Calculated properties

BC7Rb [Ama2]; r2SCAN+rVV10; volume of the unit cell 493.9 Å³; number of atoms in the cell 36
C2CoY [Amm2]; optB88-vdW; cell volume (8 atoms) 96.48 Å³; volume per atom 12.06 Å³
CsCu2I3 [Cmcm]; SevenNet-0+D3(BJ) (machine-learned potential) (remark: doubtful: it relaxed to a cell whose proportions differ from the given one's by over 8%); cell volume V (Z = 4) 792.0 Å³; volume per atom 33.00 Å³
CuHf2Si4 [Cmcm]; r2SCAN; cell volume (28 atoms) 434.6 Å³
δ-yttrium sulfide; revPBE; unit cell volume (30 atoms) 736.8 Å³
AsEuFZn [P4/nmm]; r2SCAN; volume of the conventional unit cell (Z = 2) 148.7 Å³
B5Na3O8S [P2_1/c]; r2SCAN; conventional cell volume (68 atoms) 779.3 Å³
Mn4ScZr [F-43m]; SevenNet-l3i5 (machine-learned potential); conventional cell volume 343.5 Å³; number of atoms in the cell 24; volume per atom 14.31 Å³
InPbPt5 [P4/mmm]; PBE; unit-cell volume 130.2 Å³; number of atoms in the cell 7
ordered Sn0.875Si0.125 [Cm]; PET-OMAD-S (machine-learned potential); cell volume V 522.0 Å³; number of atoms in the cell 16
O8SSb6 [R-3]; LDA; volume of the conventional unit cell (hexagonal axes) 748.7 Å³; number of atoms in the cell 45
BaSrSe2O6 [R-3]; r2SCAN+D4; cell volume V (hexagonal axes) 531.9 Å³; number of formula units Z 3
BeHgS5Zn3 [Imm2]; PET-OMAD-S (machine-learned potential); cell volume V (Z = 2) 384.0 Å³
Er2K3PmTe6 [C2/m]; r2SCAN+rVV10; volume of the conventional unit cell (24 atoms) 839.5 Å³; volume per atom 34.98 Å³
orthorhombic perovskite calcium zirconate; vdW-DF2; unit-cell volume (Z = 4) 272.6 Å³
ZrIrGe [P-6m2]; rSCAN; cell volume (Z = 1) 50.17 Å³
CdLi2Se2 [P3m1]; r2SCAN+rVV10; unit cell volume (5 atoms) 104.8 Å³
BaCs2Cu2F7 [I4/mmm]; r2SCAN+U; volume of the conventional unit cell 410.4 Å³; number of atoms in the cell 24; volume per atom 17.10 Å³
Au3Ni3Sn2 [Pm]; PET-OMat-S (machine-learned potential); cell volume V (Z = 1) 130.1 Å³; volume per atom 16.26 Å³
CoZr4 [Ibam]; PET-OMat-S (machine-learned potential); cell volume V (Z = 4) 413.4 Å³; volume per atom 20.67 Å³
AlCu2Ta [P4/mmm]; r2SCAN+rVV10; unit cell volume 54.49 Å³; number of atoms in the cell 4
Li2N3Tc [C2/m]; r2SCAN; unit-cell volume 219.6 Å³; number of atoms in the cell 24
CsHf2LaO6 [Amm2]; r2SCAN; unit cell volume 287.3 Å³; number of formula units Z 2
Cd4Te3Se [P-43m]; bond-order (force field); unit cell volume 258.5 Å³; number of atoms in the cell 8
Nb2Ti [P6_3/mmc]; PET-OMat-S (machine-learned potential); volume of the conventional unit cell (6 atoms) 108.9 Å³
Co4PtRuSi6 [I-42m]; PET-OMat-S (machine-learned potential); cell volume V (Z = 2) 324.2 Å³; volume per atom 13.51 Å³
MoSe3 (molybdenum triselenide) [Cmcm]; BEEF-vdW; unit-cell volume (16 atoms) 421.3 Å³
cubic niobium nitride; CHGNet 0.3.0 (machine-learned potential); volume of the unit cell 88.18 Å³; number of atoms in the cell 8
Zr3HfTi2Pd6 [Cmmm]; optB88-vdW; conventional cell volume 424.4 Å³; number of atoms in the cell 24; volume per atom 17.68 Å³
Sc5InAlN7 [R3m]; PBEsol; unit cell volume (hexagonal axes, Z = 3) 459.8 Å³; volume per atom 10.95 Å³
ordered Sc0.75In0.25N [C2/m]; PBEsol; volume of the conventional unit cell (32 atoms) 369.6 Å³
CdHg4Te5 [I-4m2]; PBEsol+D3; volume of the conventional unit cell 686.2 Å³; number of formula units Z 2